First-principles data

HSE06 gives a zinc-site vacancy (VZn) in InZn3AgS5 (P1, No. 1) (Wyck. 1a, frac. coords. 0.5 0.34 0.01) (remark: further charges may be stable) a (+2/0) transition level above the valence band of 0.26 eV, a (+2/0) transition level below the conduction band of 2.15 eV, a (0/-2) transition level above the valence band of 0.86 eV and a (0/-2) transition level below the conduction band of 1.55 eV. r2SCAN predicts that Sn2AlPd4Sr (R-3m, No. 166) has a bare intraband plasma frequency ħω_p of 5.59 eV, a minimum unscreened plasma energy over polarizations of 3.71 eV, a lowest plasmon frequency of 11.95 eV, a Q_LSP (−ε′/ε″) at 633 nm of 0.68, a total solar absorptance of an opaque surface of 35 % and a visible transmittance T_vis at a film thickness of 10 nm of 41 %.